Calculated properties

## amorphous Hf0.42Al0.22La0.19Zr0.17O1.79
r²SCAN+rVV10 results
remark: a learned potential made the glass; this method failed its lab check; its conductivities tend to be low
Allen-Feldman thermal conductivity (100 K): 0.390 W/(m K)
Allen-Feldman thermal conductivity (150 K): 0.552 W/(m K)
Allen-Feldman thermal conductivity (200 K): 0.676 W/(m K)
Allen-Feldman thermal conductivity (250 K): 0.766 W/(m K)
Allen-Feldman thermal conductivity (400 K): 0.910 W/(m K)
Allen-Feldman thermal conductivity (500 K): 0.955 W/(m K)

## ZnO, nearest-neighbor Sn_Zn–V_O pair
DFT (r2SCAN) results
remark: Sn_Zn–v_O(+4) may not be converged
metastable transition level above valence band (+4/+3): -0.66 eV

## Ti8TaNb6 (space group R-3)
DFT (r2SCAN) results
theoretical band gap: 0.00 eV

## spinel CdAl2O4 (3 3 1) surface (space group #227)
DFT (r2SCAN) results
remark: may be polar
surface energy: 1.62 J/m²

## Zr2Ni4ZnAl (space group #164)
DFT (r2SCAN) results
reflectance (450 nm): 47 %
reflectance (550 nm): 45 %
reflectance (633 nm): 46 %
reflectance (650 nm): 48 %

## Nb2CS2/GaTe monolayer junction
r²SCAN+rVV10 results
unrelaxed work of separation: 0.272 J/m²
spacing: 3.45 Å
work function of the contact: 5.94 eV
change of vacuum level on adding the sheet: -0.678 eV

## Ba2Pd6AgGe (space group #12)
DFT (r2SCAN) results
remark: metallic, and in good metals electrons carry most of the heat
bulk over shear modulus: 2.57
longitudinal sound speed: 3.66 km/s
transverse sound speed: 1.85 km/s
mean sound speed: 2.08 km/s
Debye temperature: 220 K
minimum lattice thermal conductivity: 0.52 W/(m K)

## MoTi2Se3Te3 (space group #156)
rev-vdW-DF2 results
density of states within about 0.2 eV of the Fermi level: 0.439 states/eV per atom

## GaSnBrCl4 (space group C2/m)
r²SCAN+rVV10 results
electrons per atom (filled shells, Ga 4s): 0.9
band centre from the valence band top (filled shells, Ga 4s): -8.90 eV
electrons per atom (filled shells, Ga 4p): 1.5
electrons per atom (filled shells, Sn 5s): 1.9
band centre from the valence band top (filled shells, Sn 5s): -4.48 eV
electrons per atom (filled shells, Sn 5p): 1.4

## amorphous O-Y (40 at.% Y, balance O)
r²SCAN+rVV10 results
remark: a learned potential made the glass
electronic dielectric constant: 3.89
static dielectric constant: 17.5

## B1 MgO(100) deposited on rhombohedral GeTe(11-20), fit 2
r²SCAN+rVV10 with HSE06 band edges results
valence offset (film less substrate): -1.84 eV
conduction offset (film less substrate): 4.15 eV

## Ba2Ag3InSb4 (space group P-4m2)
r²SCAN+rVV10 results
interband ε2 (3 eV): 14
interband ε2 (5 eV): 6.3

## MnZn6Al (space group #123)
DFT (r2SCAN) results
states at the Fermi level per eV per atom of its element (Mn 3d): 0.50
states at the Fermi level per eV per atom of its element (Zn 3d): 0.010
states at the Fermi level per eV per atom of its element (Al 3p): 0.20

## C2H5NaO6P2Zn (space group #14)
r²SCAN+rVV10 results
quadrupole coupling size (Zn): 7.31 MHz
highest NQR line (Zn): 2.06 MHz

## LuScTa2O8 (space group #3), +1.5% biaxial strain in the (100) plane
r²SCANh results
theoretical smallest direct gap: 5.470 eV

## InB4O7 (space group #31), at 300 K
DFT (r2SCAN) results
median speed (heat carriers along the worst direction): 2.0 km/s
median lifetime (heat carriers along the worst direction): 2.4 ps